| Crystal | Symmetry | Theory | Result |
|---|---|---|---|
| MgCdSi₂As₄ | Pc, No. 7 | r2SCAN+rVV10 | crystal density 4.35 g/cm3; E_hull (compound itself excluded from the hull) 3 meV atom⁻¹; cohesive energy of the solid 3.42 eV atom⁻¹ |
| Pd₃AuSn₂Sb₆ | R3̄, No. 148 | r²SCAN | crystal density 8.65 g/cm3; E_hull (compound itself excluded from the hull) 45 meV atom⁻¹; cohesive energy of the solid 3.37 eV atom⁻¹; total density of states (TDOS) at EF 0.53 per eV per atom |